Simulation summary

Formula & Symmetry & Method & Result \\
\hline
Ba₂FeInF₉ & P2₁ & PBE+U & unit cell volume 436.0 Å³; number of formula units Z 2 \\
Zn₂SO₄ & P2/c & r2SCAN+D3(BJ) & unit cell volume 191.1 Å³; number of formula units Z 2 \\
CdIn2Te4 & I4/m & DFT (r2SCAN) & unit cell volume 511.1 Å³; number of atoms in the cell 14 \\
AlAsO₄ & I4̄ & DFT (r2SCAN) & volume of the conventional unit cell (12 atoms) 195.6 Å³; volume per atom 16.30 Å³ \\